First-principles data

1. Ag3Zn2Ga2 (C2/m): r2SCAN (remark: metallic, and in good metals electrons carry most of the heat) bulk over shear modulus 4.04, longitudinal sound speed 3.69 km/s, transverse sound speed 1.59 km/s, mean sound speed 1.80 km/s, Debye temperature 211 K, minimum lattice thermal conductivity 0.60 W/(m K)
2. Hf₂Cr₃Co (C2/m): r2SCAN (remark: metallic, and in good metals electrons carry most of the heat) bulk over shear modulus 1.77, longitudinal sound speed 4.44 km/s, transverse sound speed 2.52 km/s, mean sound speed 2.80 km/s, Debye temperature 337 K, minimum lattice thermal conductivity 0.86 W/(m K)
3. rock-salt TlBr (Fm-3m): r2SCAN+rVV10 bulk over shear modulus 3.35, longitudinal sound speed 2.17 km/s, transverse sound speed 1.00 km/s, mean sound speed 1.13 km/s, Debye temperature 102 K, minimum lattice thermal conductivity 0.21 W/(m K); vs expt.: TlBr (CsCl type, Pm-3m): longitudinal speed of sound 2.142 km/s (single crystal, 298 K, Hill average of single-crystal constants, ultrasonic pulse), transverse speed of sound 1.096 km/s (single crystal, 298 K, Hill average of single-crystal constants, ultrasonic pulse); TlBr (Pm-3m): Debye temperature 115 K (from elastic constants)
4. TaVGa (Imma): r2SCAN (remark: metallic, and in good metals electrons carry most of the heat) bulk over shear modulus 1.61, longitudinal sound speed 5.44 km/s, transverse sound speed 3.17 km/s, mean sound speed 3.52 km/s, Debye temperature 423 K, minimum lattice thermal conductivity 1.1 W/(m K)
5. Fe₂CoZnN (P4/mmm): r2SCAN (remark: metallic, and in good metals electrons carry most of the heat) bulk over shear modulus 2.22, longitudinal sound speed 6.37 km/s, transverse sound speed 3.38 km/s, mean sound speed 3.78 km/s, Debye temperature 510 K, minimum lattice thermal conductivity 1.5 W/(m K)
6. C2H4Ba2F2O6S2 (P21/c): r2SCAN+rVV10 bulk over shear modulus 2.38, longitudinal sound speed 4.34 km/s, transverse sound speed 2.25 km/s, mean sound speed 2.52 km/s, Debye temperature 320 K, minimum lattice thermal conductivity 0.90 W/(m K)
7. Ca₂Pd₃AgAs₄ (P4̄m2): r2SCAN (remark: metallic, and in good metals electrons carry most of the heat) bulk over shear modulus 4.08, longitudinal sound speed 4.27 km/s, transverse sound speed 1.84 km/s, mean sound speed 2.07 km/s, Debye temperature 229 K, minimum lattice thermal conductivity 0.61 W/(m K)
8. InAlSb2 (P-4m2): r2SCAN+rVV10 bulk over shear modulus 1.93, longitudinal sound speed 4.16 km/s, transverse sound speed 2.31 km/s, mean sound speed 2.57 km/s, Debye temperature 241 K, minimum lattice thermal conductivity 0.49 W/(m K)